At the r2SCAN level, Sc$_6$CoAg$_2$ (Amm2) shows a formation enthalpy of -0.14 eV atom⁻¹.

At the HSE06+D3(BJ) level, Ge$_4$SF$_6$ (R3) shows a formation enthalpy of -1.73 eV atom⁻¹.